Formula  Space group  Method  Result
Cs4MgZn5Te8  I222  r2SCAN  cell volume V (36 atoms) 1288 Å³
SnGe3Se2Te2  Pm  rVV10  cell volume V 227.7 Å³; number of formula units Z 1
TiCuNi3Al  Amm2  SOGGA  cell volume V (Z = 2) 141.0 Å³
Mg5ZnO6  No. 187  HSE06  cell volume V 132.7 Å³; number of atoms in the cell 12